Calculated properties

According to HSE06+SOC, n-type carriers in Bi3O7As [R3m, rhombohedral] has a Seebeck coefficient at 900 K and a carrier concentration of 1e+18 cm⁻³ of -730 uV/K, a Seebeck coefficient at 900 K and a carrier concentration of 1e+19 cm⁻³ of -532 uV/K, a Seebeck coefficient at 900 K and a carrier concentration of 1e+20 cm⁻³ of -334 uV/K and a Seebeck coefficient at 900 K and a carrier concentration of 1e+21 cm⁻³ of -139 uV/K. At the r2SCAN meta-GGA level, TiP2S6 [Fdd2, orthorhombic] shows a strongest infrared line wavenumber of 287 1/cm, an integrated intensity of the strongest infrared absorption band of 966 km/mol, a total infrared intensity of 5004 km/mol and a highest infrared-active longitudinal optical mode frequency of 618 1/cm. At the r2SCAN meta-GGA level, Al6AgCa [P4/mmm, tetragonal] shows a calculated E_gap of 0.00 eV. At the HSE06 hybrid DFT level, NbFeSb (niobium iron antimonide) [P6_3mc, hexagonal] (remark: doubtful: it includes the strain energy of another functional's geometry) shows a formation energy of 0.22 eV atom⁻¹. According to r²SCAN+SOC, RhCoY [Imma, orthorhombic] has a net spin magnetization of 0.41 T. According to r²SCAN+rVV10, zinc blende cuprous bromide (100) has an E_surf of 0.24 J/m^2. According to r2SCAN meta-GGA, sphalerite-type cadmium selenide (under uniaxial strain of +1.5% in the [111] direction) has a hole effective mass (harmonic mean over directions) of 0.234 m_0, an elastic strain energy of 1.064 meV per atom and a uniaxial stress (tension positive) of 0.903 GPa. Experiment gives unstrained CdSe (P63mc) a hole mass of 0.6 m_e. According to r²SCAN with HSE06 band edges, interstitial H in PbUO2(SeO3)2 [Pmc21] has a number of unpaired electrons in the +1 charge state of 0.00 and a number of unpaired electrons in the 0 charge state of 1. According to r2SCAN meta-GGA, AlAuMgCa [Cmc2_1, orthorhombic] has a 5d orbital population per Au atom (occupied states) of 9.7, an occupied Au 5d band center relative to the Fermi level of -5.39 eV, a 3p orbital population per Al atom (occupied states) of 3.2 and an occupied Al 3p band center relative to the Fermi level of -2.29 eV. At the r²SCAN+rVV10 level, hexagonal La(0001) on a ZnGeAs2(101) substrate shows a minimum interfacial distance of 2.82 Å and an interfacial dipole of -1.20 eV. According to HSE06 hybrid DFT, Ag on Mo's site in 2H-MoS2 [P63/mmc] has a (0/-) thermodynamic transition level above the valence band edge of 0.59 eV, a (0/-) thermodynamic transition level below the conduction band edge of 0.86 eV, a (-/2-) thermodynamic transition level above the valence band edge of 1.21 eV and a (-/2-) thermodynamic transition level below the conduction band edge of 0.24 eV. According to SCAN+rVV10, Fr2Rb2Cu3AgTe4 [Cm] (remark: doubtful: it includes the strain energy of another functional's geometry) has a FrRbAg2Te2–FrRbCu2Te2 mixing energy (P-3m1 endmembers as reference) of 9.243 meV per atom. At the HSE06 hybrid DFT level, CrRbFr2F6 [Fm-3m, cubic] shows a calculated E_gap of 5.93 eV. According to HSE06+SOC, n-type carriers in B1 calcium sulphide has a Seebeck coefficient at 900 K and a carrier concentration of 1e+18 cm⁻³ of -639 uV/K, a Seebeck coefficient at 900 K and a carrier concentration of 1e+19 cm⁻³ of -441 uV/K, a Seebeck coefficient at 900 K and a carrier concentration of 1e+20 cm⁻³ of -248 uV/K and a Seebeck coefficient at 900 K and a carrier concentration of 1e+21 cm⁻³ of -89 uV/K. At the r²SCAN shifted to the HSE06 gap level, IrCeH6 [R-3m, rhombohedral] shows a direct absorption onset at α = 1 μm⁻¹ of 3.75 eV, a calculated onset–gap separation (E_onset − E_gap) of 0.39 eV, a direct absorption onset at α = 10 μm⁻¹ of 5.59 eV, a linear absorption coefficient (direct transitions, 589 nm) of 0.00 per μm and a maximum theoretical PV efficiency for a 0.5-micrometer-thick absorber (direct absorption only) of 0.4 %. According to r2SCAN meta-GGA, Zn6AuNi5 [Cmmm, orthorhombic] has an unscreened intraband plasma energy of 6.53 eV, a smallest principal Drude plasma energy ħω_p of 5.56 eV, an energy of the lowest plasmon mode of 10.99 eV, a plasmonic quality factor −ε1/ε2 at 633 nm of 0.50, a solar absorptance αs (opaque) of 37 % and a visible light transmission (VLT) through a 10 nm film of 34 %. At the r²SCAN shifted to the HSE06 gap level, YCsSe3O8 [P-1, triclinic] shows a zero-frequency electronic refractive index of 1.83, an optical dielectric constant of 3.35, a n at 589 nm of 1.86, a long-wavelength Δn of 0.122, a birefringence Δn at 589 nm of 0.134 and a V-number of 34. According to r2SCAN meta-GGA, Gd2Co7-type Ni7La2 has a 5d orbital population per La atom (occupied states) of 2.6, an occupied La 5d band center relative to the Fermi level of -2.85 eV, a 4f orbital population per La atom (occupied states) of 0.3, an occupied La 4f band center relative to the Fermi level of -1.87 eV, a 3d orbital population per Ni atom (occupied states) of 8.8 and an occupied Ni 3d band center relative to the Fermi level of -1.87 eV. At the PET-OMAD-S (machine-learned potential) level, ordered BeSe0.25Te0.75 [P-4m2, tetragonal] (pressure: 6 GPa) shows a lowest zone-centre optic mode frequency (negative when imaginary) of 75.38 1/cm, an average lattice thermal conductivity at 300 K of 61.56 W/m·K, a lattice thermal conductivity perpendicular to the c axis at 300 K of 66.49 W/m·K, a c-axis lattice thermal conductivity at 300 K of 51.69 W/m·K and an orientation-averaged phonon thermal conductivity at 300 K for isotopically pure material of 84.28 W/m·K. At the r2SCAN meta-GGA level, Y2ZrPt9 [P4/mmm] shows an interband part of Im ε(ω) at a photon energy of 3 eV of 23 and an interband part of Im ε(ω) at a photon energy of 5 eV of 11. According to r²SCAN+rVV10, WP2O8 [P-3m1, trigonal] has an E_above_hull of 49 meV per atom, a cohesion energy of 5.72 eV atom⁻¹, a D_calc of 4.80 g/cm3 and a formation energy with SOC of -2.239 eV atom⁻¹. According to DFT (PBEsol), FeMn2Si [Pmmm, orthorhombic] (remark: doubtful) has a lowest zone-centre optic mode frequency (negative when imaginary) of 177.3 1/cm. At the r2SCAN meta-GGA level, In2La2BaS7 [Pbam, orthorhombic] shows a V/N of 24.9 Å³/atom. According to r2SCAN meta-GGA, Sn2Zn2Ni3 [R3m, rhombohedral] has a reflectance dip wavelength of 420 nm and a reflectivity at the dip of 38 %.